Calculated properties

Calculations on Cs2AgSbCl6 double perovskite (Fm-3m) with DFT (PBEsol) yield a unit cell volume of 1180 Å³ and a number of formula units Z of 4.
Calculations on Hg$_{3}$Cd$_{3}$Zn$_{2}$Se$_{2}$Te$_{6}$ (P1) with MACE-MPA-0 (machine-learned potential) yield a unit-cell volume of 534.6 Å³ and a number of formula units Z of 1.